DFT results

1. Ta2CuZn [P4mm]: r²SCAN width of the photon-energy range with hyperbolic dispersion 0.00 eV, mean imaginary dielectric constant ε₂ due to interband transitions at wavelengths of 800 to 2500 nm 33
2. Al4LaPd6 [P-6m2, #187]: r²SCAN width of the photon-energy range with hyperbolic dispersion 0.00 eV, mean imaginary dielectric constant ε₂ due to interband transitions at wavelengths of 800 to 2500 nm 38
3. Al3Ca2Zn5 [P-4m2, #115]: r²SCAN width of the photon-energy range with hyperbolic dispersion 0.00 eV, mean imaginary dielectric constant ε₂ due to interband transitions at wavelengths of 800 to 2500 nm 27
4. Ge2Ir3La [P6/mmm, #191]: r²SCAN width of the photon-energy range with hyperbolic dispersion 0.36 eV, mean imaginary dielectric constant ε₂ due to interband transitions at wavelengths of 800 to 2500 nm 24
5. Ge6Ho2Pd [Amm2, #38]: r²SCAN width of the photon-energy range with hyperbolic dispersion 0.00 eV, mean imaginary dielectric constant ε₂ due to interband transitions at wavelengths of 800 to 2500 nm 44
6. In3Ni5RhSn3 [Pmm2, #25]: r²SCAN width of the photon-energy range with hyperbolic dispersion 0.00 eV, mean imaginary dielectric constant ε₂ due to interband transitions at wavelengths of 800 to 2500 nm 29
7. BaGe2In4 [P42/mnm, #136]: r²SCAN width of the photon-energy range with hyperbolic dispersion 0.00 eV, mean imaginary dielectric constant ε₂ due to interband transitions at wavelengths of 800 to 2500 nm 67
8. BaLaNi2 [Amm2, #38]: r²SCAN width of the photon-energy range with hyperbolic dispersion 0.00 eV, mean imaginary dielectric constant ε₂ due to interband transitions at wavelengths of 800 to 2500 nm 33